{"formula": "BeCdSn2As4", "sg": "I-42m", "xc": "r2SCAN + spin-orbit coupling", "remark": "The undoped crystal's own electrons and holes change the coefficient by 10 μV/K or more up to 10¹⁹ per cm³ at 600 K and up to 10²⁰ at 900 K, and the second set's often at heavier doping and lower temperature too. Those values, of which some even have their sign reversed, hang on the gap, and on giving electrons and holes the same relaxation time. r2SCAN usually makes a gap too narrow. HSE06 gives these bands a gap of 0.60 eV", "undoped Seebeck coefficient with scattering by density of states (300 K) [μV/K]": -306, "undoped Seebeck coefficient with scattering by density of states (600 K) [μV/K]": -255, "undoped Seebeck coefficient with scattering by density of states (900 K) [μV/K]": -199}
{"formula": "cubic RhSbSe", "sg": "#198", "xc": "r2SCAN + spin-orbit coupling", "remark": "The undoped crystal's own electrons and holes change the coefficient by 10 μV/K or more up to 10¹⁹ per cm³ at 900 K, and the second set's often at heavier doping and lower temperature too. Those values hang on the gap, and on giving electrons and holes the same relaxation time. r2SCAN usually makes a gap too narrow. HSE06 gives these bands a gap of 1.13 eV", "undoped Seebeck coefficient with scattering by density of states (600 K) [μV/K]": 613, "undoped Seebeck coefficient with scattering by density of states (900 K) [μV/K]": 359}
{"formula": "rhombohedral Bi₂Se₂S", "sg": "#160", "xc": "r2SCAN + spin-orbit coupling", "remark": "The undoped crystal's own electrons and holes change the coefficient by 10 μV/K or more up to 10¹⁸ per cm³ at 300 K, up to 10¹⁹ at 600 K and up to 10²⁰ at 900 K, and the second set's often at heavier doping and lower temperature too. Those values, of which some even have their sign reversed, hang on the gap, and on giving electrons and holes the same relaxation time. r2SCAN usually makes a gap too narrow. HSE06 gives these bands a gap of 0.38 eV", "undoped Seebeck coefficient with scattering by density of states (300 K) [μV/K]": -356, "undoped Seebeck coefficient with scattering by density of states (600 K) [μV/K]": -218, "undoped Seebeck coefficient with scattering by density of states (900 K) [μV/K]": -153}
{"formula": "orthorhombic titanium diphosphide", "sg": "#62", "xc": "r2SCAN + spin-orbit coupling", "remark": "The undoped crystal's own electrons and holes change the coefficient by 10 μV/K or more up to 10²¹ per cm³ at 300 K, up to 10²¹ at 600 K and up to 10²¹ at 900 K, and the second set's often at heavier doping and lower temperature too. Those values, of which some even have their sign reversed, hang on the overlap, and on giving electrons and holes the same relaxation time. r2SCAN can close a real gap", "undoped Seebeck coefficient with scattering by density of states (300 K) [μV/K]": 32, "undoped Seebeck coefficient with scattering by density of states (600 K) [μV/K]": 24}